Formula	Space group	Case	Theory	Remark	Result
cubic Rb2TiF6	Fm-3m	electrons	HSE06+SOC	The electrons are so heavy that they may hop rather than move in bands, which the calculation assumes	thermoelectric power (TEP) at 600 K with doping of 1e+18 per cubic centimetre -894 uV/K; thermoelectric power (TEP) at 600 K with doping of 1e+19 per cubic centimetre -696 uV/K; thermoelectric power (TEP) at 600 K with doping of 1e+20 per cubic centimetre -497 uV/K; thermoelectric power (TEP) at 600 K with doping of 1e+21 per cubic centimetre -297 uV/K
BiInWO6	P-31c, trigonal	mobile holes (h⁺)	r2SCAN+SOC	-	thermoelectric power (TEP) at 600 K with doping of 1e+18 per cubic centimetre 505 uV/K; thermoelectric power (TEP) at 600 K with doping of 1e+19 per cubic centimetre 309 uV/K; thermoelectric power (TEP) at 600 K with doping of 1e+20 per cubic centimetre 138 uV/K; thermoelectric power (TEP) at 600 K with doping of 1e+21 per cubic centimetre 68 uV/K
SrGa2O4	P21/c	electrons	r2SCAN+SOC	-	thermoelectric power (TEP) at 600 K with doping of 1e+18 per cubic centimetre -456 uV/K; thermoelectric power (TEP) at 600 K with doping of 1e+19 per cubic centimetre -262 uV/K; thermoelectric power (TEP) at 600 K with doping of 1e+20 per cubic centimetre -99 uV/K
Bi2O3	P21/c	electrons	HSE06+SOC	-	thermoelectric power (TEP) at 600 K with doping of 1e+18 per cubic centimetre -701 uV/K; thermoelectric power (TEP) at 600 K with doping of 1e+19 per cubic centimetre -502 uV/K; thermoelectric power (TEP) at 600 K with doping of 1e+20 per cubic centimetre -305 uV/K; thermoelectric power (TEP) at 600 K with doping of 1e+21 per cubic centimetre -115 uV/K
α-KNO3	Pnma	holes	r2SCAN+SOC	The holes are so heavy that they may hop rather than move in bands, which the calculation assumes	thermoelectric power (TEP) at 600 K with doping of 1e+18 per cubic centimetre 825 uV/K; thermoelectric power (TEP) at 600 K with doping of 1e+19 per cubic centimetre 627 uV/K; thermoelectric power (TEP) at 600 K with doping of 1e+20 per cubic centimetre 428 uV/K; thermoelectric power (TEP) at 600 K with doping of 1e+21 per cubic centimetre 229 uV/K
LaBiO3	R-3, rhombohedral	CB electrons	HSE06+SOC	-	thermoelectric power (TEP) at 600 K with doping of 1e+18 per cubic centimetre -616 uV/K; thermoelectric power (TEP) at 600 K with doping of 1e+19 per cubic centimetre -420 uV/K; thermoelectric power (TEP) at 600 K with doping of 1e+20 per cubic centimetre -238 uV/K; thermoelectric power (TEP) at 600 K with doping of 1e+21 per cubic centimetre -113 uV/K
CaMg2WN4	Pmn21	electrons	HSE06+SOC	-	thermoelectric power (TEP) at 600 K with doping of 1e+18 per cubic centimetre -614 uV/K; thermoelectric power (TEP) at 600 K with doping of 1e+19 per cubic centimetre -416 uV/K; thermoelectric power (TEP) at 600 K with doping of 1e+20 per cubic centimetre -225 uV/K; thermoelectric power (TEP) at 600 K with doping of 1e+21 per cubic centimetre -107 uV/K
InAlO3	Pnma, orthorhombic	CB electrons	HSE06+SOC	-	thermoelectric power (TEP) at 600 K with doping of 1e+18 per cubic centimetre -430 uV/K; thermoelectric power (TEP) at 600 K with doping of 1e+19 per cubic centimetre -238 uV/K; thermoelectric power (TEP) at 600 K with doping of 1e+20 per cubic centimetre -84 uV/K
Mg3AsN	P4/mbm, tetragonal	CB electrons	r2SCAN+SOC	-	thermoelectric power (TEP) at 600 K with doping of 1e+18 per cubic centimetre -576 uV/K; thermoelectric power (TEP) at 600 K with doping of 1e+19 per cubic centimetre -380 uV/K; thermoelectric power (TEP) at 600 K with doping of 1e+20 per cubic centimetre -198 uV/K; thermoelectric power (TEP) at 600 K with doping of 1e+21 per cubic centimetre -69 uV/K
BaTe2	I4/mcm, tetragonal	mobile holes (h⁺)	HSE06+SOC	-	thermoelectric power (TEP) at 600 K with doping of 1e+18 per cubic centimetre 504 uV/K; thermoelectric power (TEP) at 600 K with doping of 1e+19 per cubic centimetre 309 uV/K; thermoelectric power (TEP) at 600 K with doping of 1e+20 per cubic centimetre 136 uV/K; thermoelectric power (TEP) at 600 K with doping of 1e+21 per cubic centimetre 46 uV/K
PbZrO3	R-3c, rhombohedral	CB electrons	HSE06+SOC	-	thermoelectric power (TEP) at 600 K with doping of 1e+18 per cubic centimetre -596 uV/K; thermoelectric power (TEP) at 600 K with doping of 1e+19 per cubic centimetre -399 uV/K; thermoelectric power (TEP) at 600 K with doping of 1e+20 per cubic centimetre -212 uV/K; thermoelectric power (TEP) at 600 K with doping of 1e+21 per cubic centimetre -88 uV/K
Cd2BeO3	Cmc21, orthorhombic	CB electrons	r2SCAN+SOC	-	thermoelectric power (TEP) at 600 K with doping of 1e+18 per cubic centimetre -413 uV/K; thermoelectric power (TEP) at 600 K with doping of 1e+19 per cubic centimetre -222 uV/K; thermoelectric power (TEP) at 600 K with doping of 1e+20 per cubic centimetre -77 uV/K
SrS2	I4/mcm, tetragonal	mobile holes (h⁺)	r2SCAN+SOC	-	thermoelectric power (TEP) at 600 K with doping of 1e+18 per cubic centimetre 545 uV/K; thermoelectric power (TEP) at 600 K with doping of 1e+19 per cubic centimetre 348 uV/K; thermoelectric power (TEP) at 600 K with doping of 1e+20 per cubic centimetre 167 uV/K; thermoelectric power (TEP) at 600 K with doping of 1e+21 per cubic centimetre 60 uV/K
AlGeTe	R-3m	electrons	r2SCAN+SOC	The undoped crystal's own electrons and holes change the coefficient by 10 μV/K or more up to 10¹⁸ per cm³ at 900 K, and the second set's often at heavier doping and lower temperature too. Those values hang on the gap, and on giving electrons and holes the same relaxation time. r2SCAN usually makes a gap too narrow. HSE06 gives these bands a gap of 1.19 eV	thermoelectric power (TEP) at 600 K with doping of 1e+18 per cubic centimetre -416 uV/K; thermoelectric power (TEP) at 600 K with doping of 1e+19 per cubic centimetre -248 uV/K; thermoelectric power (TEP) at 600 K with doping of 1e+20 per cubic centimetre -147 uV/K; thermoelectric power (TEP) at 600 K with doping of 1e+21 per cubic centimetre -69 uV/K
olivine-type LiMgAsO4	-	CB electrons	HSE06+SOC	-	thermoelectric power (TEP) at 600 K with doping of 1e+18 per cubic centimetre -493 uV/K; thermoelectric power (TEP) at 600 K with doping of 1e+19 per cubic centimetre -298 uV/K; thermoelectric power (TEP) at 600 K with doping of 1e+20 per cubic centimetre -125 uV/K
BiGaO3	P4mm, tetragonal	mobile holes (h⁺)	r2SCAN+SOC	-	thermoelectric power (TEP) at 600 K with doping of 1e+18 per cubic centimetre 662 uV/K; thermoelectric power (TEP) at 600 K with doping of 1e+19 per cubic centimetre 464 uV/K; thermoelectric power (TEP) at 600 K with doping of 1e+20 per cubic centimetre 271 uV/K; thermoelectric power (TEP) at 600 K with doping of 1e+21 per cubic centimetre 111 uV/K